SnPbGe2 in Pmm2
functional: GGA-PBEsol
unit cell volume: 95.53 Å³
number of atoms in the cell: 4

TiAl$_{2}$ in Fm$\bar{3}$m, #225
functional: GGA-PBEsol
unit cell volume (12 atoms): 232.1 Å³
volume per atom: 19.35 Å³

Cu$_{2}$WS$_{5}$ in C2/m, #12
functional: r²SCAN
unit cell volume: 692.4 Å³
number of atoms in the cell: 32
volume per atom: 21.64 Å³

Na$_{3}$Mn$_{3}$Si$_{2}$O$_{10}$ in Pm, #6
functional: r²SCAN+U
cell volume: 232.2 Å³
number of atoms in the cell: 18

LaSI in R-3m
functional: rev-vdW-DF2
unit-cell volume (hexagonal axes, 18 atoms): 632.0 Å³

Y3Au2Al in P4/mmm
functional: mBEEF
conventional cell volume (6 atoms): 139.0 Å³
volume per atom: 23.17 Å³

ThMnSi$_{2}$ in Cmcm, #63
functional: r²SCAN
unit-cell volume (16 atoms): 295.2 Å³

CrO$_{2}$Cl$_{2}$ in Fdd2, #43
functional: GGA-PBE
volume of the unit cell: 1253 Å³
number of formula units Z: 8
volume per atom: 31.33 Å³

Ga$_{3}$ZrO$_{6}$ in C2/m, #12
functional: r²SCAN
conventional cell volume: 537.2 Å³
number of atoms in the cell: 40

Fe$_{5}$Si in P$\bar{3}$m1, #164
functional: r²SCAN
unit cell volume: 68.76 Å³
number of formula units Z: 1

B2NP in P-6m2
functional: r²SCAN+rVV10
unit cell volume: 49.34 Å³
number of formula units Z: 1

PdInSn in F$\bar{4}$3m, #216
functional: r²SCAN
unit cell volume: 265.7 Å³
number of atoms in the cell: 12
volume per atom: 22.14 Å³